{"compound": "tetragonal Be2CaN2", "space_group": "I4/mcm, No. 140", "method": "r²SCAN, Reuss's bound at 300 K", "r2SCAN Reuss-averaged bulk modulus at room temperature [GPa]": 93.9}
{"compound": "rhombohedral Cr3GaMn2Se8", "space_group": "R-3m, No. 166", "method": "r²SCAN, Reuss's bound at 300 K", "r2SCAN Reuss-averaged bulk modulus at room temperature [GPa]": 69.6}
{"compound": "rhombohedral NiCo", "space_group": "R-3m, No. 166", "method": "r²SCAN, Reuss's bound at 300 K", "r2SCAN Reuss-averaged bulk modulus at room temperature [GPa]": 209.5}